First-principles data

non-crystalline O-Zr-Si (16.7 at.% Zr and 16.7 at.% Si, balance O), Ti_Zr, mean over sites / HSE (remark: this method failed its lab check; a learned potential made the glass; only 1 of 6 sites gave a value) / effective correlation energy U (charge -1): 0.78 eV